First-principles data

TaNb2Mo3 in Cmmm | DFT (PBEsol) | cell volume V: 195.6 Å³ | number of atoms in the cell: 12 | volume per atom: 16.30 Å³
NbPF in P-6m2 | PBE+D3(BJ) | cell volume V (6 atoms): 92.42 Å³
Ca2Si in P4/n | r2SCAN+rVV10 | cell volume V (Z = 10): 888.9 Å³
CaI2 in P-3m1 | HSE06 hybrid DFT | cell volume V (Z = 1): 137.7 Å³ | volume per atom: 45.90 Å³
RuIr in P4/mmm | PET-OMAD-S (machine-learned potential) | cell volume V (2 atoms): 27.38 Å³
Y2O3 in R-3c | r2SCAN meta-GGA | cell volume V (hexagonal axes): 436.8 Å³ | number of atoms in the cell: 30
K2YBiSe2S2 in P2/m | mBEEF | cell volume V: 228.9 Å³ | number of formula units Z: 1
MnAl in Pmma | DFT (PBEsol) | cell volume V (12 atoms): 153.0 Å³
Sr2Br3I in P-6m2 | DFT-LDA | cell volume V: 272.4 Å³ | number of formula units Z: 1 | volume per atom: 45.40 Å³
As2SeS2 in Cm | r2SCAN+rVV10 | cell volume V: 268.0 Å³ | number of formula units Z: 2 | volume per atom: 26.80 Å³
Nb3Ag2 in P63/mmc | DFT (PBEsol) | cell volume V (10 atoms): 198.1 Å³
Ni3GeTe2 in P63/mmc | BEEF-vdW | cell volume V: 231.7 Å³ | number of atoms in the cell: 12 | volume per atom: 19.31 Å³
KAgPd2F8 in P2/m | r2SCAN meta-GGA | cell volume V (12 atoms): 186.7 Å³
LiBaSb in P63/mmc | r2SCAN meta-GGA | cell volume V: 193.0 Å³ | number of atoms in the cell: 6 | volume per atom: 32.17 Å³
Y2CuGeBi in P63/mmc | r2SCAN meta-GGA | cell volume V: 238.1 Å³ | number of atoms in the cell: 10
Zr2GeSiO8 in Pmmm | PET-OMAD-S (machine-learned potential) | cell volume V (12 atoms): 130.2 Å³ | volume per atom: 10.85 Å³
GaTaO4 in F-43m | r2SCAN+D3(BJ) | cell volume V (24 atoms): 597.1 Å³
CdZn3Se4 in P-4m2 | DFT (PBEsol) | cell volume V: 189.5 Å³ | number of formula units Z: 1 | volume per atom: 23.69 Å³
TiSe2O6 in P21/c | DFT (PBEsol) | cell volume V: 253.3 Å³ | number of atoms in the cell: 18
FeMnNi3 in Imm2 | DFT (PBEsol) | cell volume V: 108.2 Å³ | number of formula units Z: 2
TiClI3 in P63mc | PET-OMAD-S+D3(BJ) (machine-learned potential) | cell volume V (10 atoms): 355.8 Å³
KCu7O4 in C2/m | DFT (PBE) | cell volume V: 363.5 Å³ | number of atoms in the cell: 24 | volume per atom: 15.15 Å³
Mg4ZnSe5 in R3m | r2SCAN meta-GGA | cell volume V (hexagonal axes): 766.7 Å³ | number of atoms in the cell: 30
Ag3Al in Imm2 | EAM (force field) | cell volume V (8 atoms): 135.9 Å³
LaAuZn3 in I4mm | vdW-DF2 | cell volume V (10 atoms): 228.3 Å³
A15 Nb3Ge in Pm-3n | DFT (PBEsol) | cell volume V (Z = 2): 132.6 Å³ | volume per atom: 16.57 Å³
SrAu2InSn in Imm2 | DFT (PBEsol) | cell volume V: 242.7 Å³ | number of atoms in the cell: 10
MoGeAs in P4/nmm | r2SCAN meta-GGA | cell volume V (Z = 2): 97.46 Å³
TlHf2GeTe2 in P63/mmc | r2SCAN+rVV10 | cell volume V (12 atoms): 318.5 Å³
ZnBe2Te3 in I-4m2 | r2SCAN+rVV10 | cell volume V (Z = 2): 290.9 Å³ | volume per atom: 24.24 Å³
Zr3Au2Zn7 in R-3m | r2SCAN meta-GGA | cell volume V (hexagonal axes): 598.7 Å³ | number of formula units Z: 3
NiAgIn in P3m1 | DFT (PBEsol) | cell volume V: 93.89 Å³ | number of atoms in the cell: 6